Simulation summary

With PBE+D3(BJ), we obtain for GaSb3Se4Te2 [R3m, no. 160] a conventional cell volume (hexagonal axes, 30 atoms) of 793.8 Å³. Calculations on TiFeGe [P63/mmc, no. 194] with PET-OMat-S (machine-learned potential) yield a conventional cell volume of 82.39 Å³, a number of atoms in the cell of 6 and a volume per atom of 13.73 Å³. With r2SCAN, we obtain for YMn6Sn6 [P6/mmm, no. 191] a conventional cell volume of 257.9 Å³ and a number of atoms in the cell of 13. Calculations on Rb2AsAgCl6 [Fm-3m, no. 225] with r2SCAN yield a conventional cell volume (Z = 4) of 1097 Å³. Calculations on Hf3SiO8 [P-43m, no. 215] with r2SCAN yield a conventional cell volume of 123.5 Å³ and a number of formula units Z of 1. Calculations on Ta2C [R-3m, no. 166] with HSEsol yield a conventional cell volume (hexagonal axes) of 122.6 Å³ and a number of formula units Z of 3. Calculations on KNa2YBrCl5 [P1] with PBEsol yield a conventional cell volume (Z = 1) of 283.7 Å³ and a volume per atom of 28.37 Å³. With PBEsol, we obtain for HfNb2CN2 [I4mm, no. 107] a conventional cell volume of 132.7 Å³, a number of atoms in the cell of 12 and a volume per atom of 11.06 Å³. Calculations on Sc3CoAg2 [P4/mmm, no. 123] with PBEsol yield a conventional cell volume of 106.3 Å³ and a number of atoms in the cell of 6. Calculations on NaMnSbO4 [P4/nmm, no. 129] with r²SCAN+U yield a conventional cell volume (Z = 2) of 179.1 Å³. With HSE06, we obtain for Co6Pd2Sn3Sb [Pmm2, no. 25] (remark: doubtful) a conventional cell volume (Z = 1) of 206.5 Å³. Calculations on BaNb16V9Cr12Si8 [P-6m2, no. 187] with r2SCAN yield a conventional cell volume (Z = 1) of 707.9 Å³ and a volume per atom of 15.39 Å³. With SCAN+rVV10, we obtain for BaCdSe2O6 [R-3, no. 148] a conventional cell volume (hexagonal axes) of 484.7 Å³, a number of formula units Z of 3 and a volume per atom of 16.16 Å³. Calculations on AgFe2GaTe4 [I-42m] with r²SCAN+rVV10 yield a conventional cell volume (Z = 2) of 459.8 Å³. Calculations on LuMgCd [P-6m2, no. 187] with r²SCAN+rVV10 yield a conventional cell volume of 70.20 Å³, a number of formula units Z of 1 and a volume per atom of 23.40 Å³. With r²SCAN+D3(BJ), we obtain for C6H2Ga2Cl2O4 [P-1] a conventional cell volume of 205.3 Å³ and a number of atoms in the cell of 16. With PET-MAD-S 1.6 (machine-learned potential), we obtain for CsBeAs [P-6m2, no. 187] a conventional cell volume (3 atoms) of 78.41 Å³. Calculations on MoIrSi [F-43m, no. 216] with PET-OMat-S (machine-learned potential) yield a conventional cell volume (Z = 4) of 200.7 Å³ and a volume per atom of 16.73 Å³. Calculations on Y2MnZn4Ga3 [P-4m2, no. 115] with PET-OMat-S (machine-learned potential) yield a conventional cell volume (Z = 1) of 183.9 Å³. With PBEsol, we obtain for CaRh3SiGe [P-6m2] a conventional cell volume (6 atoms) of 98.08 Å³. Calculations on high quartz (SiO2) with PBEsol yield a conventional cell volume of 126.2 Å³ and a number of formula units Z of 3. With PBEsol, we obtain for Cr3W3Pt2 [R32, no. 155] a conventional cell volume (hexagonal axes, Z = 3) of 335.9 Å³. With r²SCAN+U+rVV10, we obtain for AgCoF6 [P-1, no. 2] a conventional cell volume (8 atoms) of 100.3 Å³. With vdW-DF-cx, we obtain for LiNiPO4 [Pnma] a conventional cell volume of 272.7 Å³, a number of atoms in the cell of 28 and a volume per atom of 9.740 Å³. With vdW-DF, we obtain for LaIr2Al2B [P4/mmm, no. 123] a conventional cell volume (Z = 1) of 106.2 Å³ and a volume per atom of 17.69 Å³. Calculations on NiCuAl [Amm2, no. 38] with PBEsol yield a conventional cell volume (Z = 4) of 164.5 Å³. With BEEF-vdW, we obtain for Pd5Zn2Cu [I4/mmm, no. 139] a conventional cell volume of 239.5 Å³ and a number of atoms in the cell of 16. With vdW-DF2, we obtain for CuSbN2 [I-42d, no. 122] a conventional cell volume of 238.4 Å³ and a number of atoms in the cell of 16. With r²SCAN+rVV10, we obtain for RaMn2Bi2 [I4/mmm, no. 139] a conventional cell volume of 304.3 Å³ and a number of atoms in the cell of 10. Calculations on Sb2PoTe2 [R-3m] with r²SCAN+D4 yield a conventional cell volume (hexagonal axes) of 507.0 Å³, a number of atoms in the cell of 15 and a volume per atom of 33.80 Å³. With PBE, we obtain for LiAlHf2O6 [Pmm2, no. 25] a conventional cell volume of 129.3 Å³ and a number of atoms in the cell of 10. Calculations on ScB5N6 [P3m1] with PBE yield a conventional cell volume of 84.73 Å³, a number of formula units Z of 1 and a volume per atom of 7.061 Å³.